DFT results

Formula, Space group, Functional, Remark, Result
Ba4Ca2FeRuSe12, C2/m, DFT-r2SCAN, another spin order may be lower, net moment 4.0 μB per formula unit
CePt, #63, HSE06+D3, -, total magnetic moment 1.07 μB/formula unit
InVTe3, #156, PBE+D3(BJ), another spin order may be lower, net moment per formula unit 2.01 μB
K4LiIrSn9, #107, DFT-PBEsol, -, total spin moment 0.00 μB per formula unit
GdSb8(BF3)2(BF4)5F38, Cm, r2SCAN+rVV10, the magnetic order is undecided, total magnetic moment per formula unit 7.00 μB
Ti3Te4, #166, r2SCAN+rVV10, other calculations of this phase find no net moment, net moment per formula unit 3.90 μB
YbPdAs, #194, DFT-r2SCAN, -, magnetic moment 0.00 μB per formula unit
MnSO4, Cmcm, PBE+U, other calculations of this phase find no net moment, net moment per formula unit 5.00 μB
Hg4MnSe2Te3, #44, DFT (LDA), not the ground state, net moment 4.93 μB per formula unit
Sr2Zn2SnN4, #166, r2SCAN+rVV10, -, net magnetic moment 0.00 μB per formula unit
RaAg2SiS4, Ama2, DFT-HSE06, -, net magnetic moment 0.00 μB/formula unit
Sc2MnCo3, P63/mmc, DFT-r2SCAN, -, total spin moment 6.39 μB per formula unit
perovskite TiFeO3, #62, DFT-PBE, other calculations of this phase find no net moment, net moment per formula unit 4.0 μB
AgAlCr4S8, #216, DFT-r2SCAN, -, total magnetic moment 0.00 μB/formula unit
Al2V2O7, C2/c, r2SCAN+U, the magnetic order is undecided, net magnetic moment 2.00 μB/formula unit
MoSn2Se6, #12, DFT (LDA), -, total spin moment 0.00 μB/formula unit
ZrTiCo2, #225, DFT-r2SCAN, -, net moment per formula unit 1.86 μB
Sr2CaNi9, #160, DFT-r2SCAN, doubtful; another spin order may be lower, total spin moment 2.92 μB/formula unit
PbHfO3, P4/mbm, DFT-HSE06, -, net magnetic moment 0.00 μB/formula unit
MnGa2Br8, #12, r2SCAN+U+rVV10, -, total spin moment 0.00 μB/formula unit
gallium vanadate (GaVO4), #20, r2SCAN+D4, -, magnetic moment per formula unit 0.00 μB
Hf2B2N, P-6m2, DFT-r2SCAN, -, net moment per formula unit 0.00 μB
Nb2O4IBr, #6, rev-vdW-DF2, -, total spin moment per formula unit 0.00 μB
lithium aluminum telluride (LiAlTe2), #115, HSEsol, -, total spin moment 0.00 μB per formula unit
TiMnH4, #123, DFT-r2SCAN, -, net moment per formula unit 0.00 μB
LiHg2GaSe4, #82, r2SCAN+rVV10, -, net moment 0.00 μB per formula unit
Y2CF2, #164, DFT-r2SCAN, -, total magnetic moment per formula unit 0.00 μB
sulvanite-type Cu3NbTe4, -, HSEsol, -, net moment per formula unit 0.00 μB
silicon monotelluride (SiTe), #62, r2SCAN+D4, -, net magnetic moment 0.00 μB per formula unit
MgLa2VO6, #148, PBEsol+U, -, net moment 1.0 μB per formula unit
Au2RuMoO6, #11, r2SCAN+U, -, net moment 0.00 μB/formula unit
CaCu5-type YNi5, -, DFT-r2SCAN, -, magnetic moment 1.87 μB per formula unit